Crystal & Symmetry & Method & Result \\
\hline
Pd2Pt5Cu & I4/mmm & r2SCAN & interband contribution to ε2 at 0.5 eV 205; interband contribution to ε2 at 0.75 eV 104; interband contribution to ε2 at 1 eV 52; interband contribution to ε2 at 1.25 eV 36; interband contribution to ε2 at 1.5 eV 30; interband contribution to ε2 at 2 eV 21 \\
Ca-Mg-Al compound CaMg₂Al₉ & R3̄m & r2SCAN & interband contribution to ε2 at 3 eV 11; interband contribution to ε2 at 5 eV 2.5 \\
Ag-Zn-Ga compound AgZnGa₆ & C2/m & r2SCAN & interband contribution to ε2 at 3 eV 10; interband contribution to ε2 at 5 eV 2.9 \\
Ru-Rh-Al compound RuRh₂Al₈ & Immm & r2SCAN & interband contribution to ε2 at 3 eV 19; interband contribution to ε2 at 5 eV 15 \\